Ta3NbSb4O4 (space group P1); DFT-PBEsol; volume of the conventional unit cell (12 atoms): 209.5 Å³
NbW2 (space group I4/mmm); PET-OMat-S (machine-learned potential); conventional cell volume: 100.9 Å³; number of formula units Z: 2
Mg2CdPb (space group Pmm2, orthorhombic); RPBE; unit cell volume: 101.4 Å³; number of formula units Z: 1; volume per atom: 25.35 Å³
Y3SbSe2 (space group Immm, orthorhombic); DFT-r2SCAN; volume of the conventional unit cell (12 atoms): 311.3 Å³